According to DFT-PBEsol, Ta4HfW5 in P4/mmm has a cell volume V of 167.7 Å³ and a number of formula units Z of 1.
At the DFT-PBEsol level, Cd3S2Se in I4/mmm shows a volume of the unit cell (Z = 2) of 245.8 Å³.